Boltzmann equation in r²SCAN+U gives ZnCo$_3$Fe$_8$O$_{16}$ (P$\bar{4}$m2) a relative contribution of phonon coherences to the lattice thermal conductivity at 300 K (BTE, r2SCAN+U) of 3.00 % and an average frequency-normalised phonon broadening at 300 K from r2SCAN+U Boltzmann transport calculations of 1.80 %.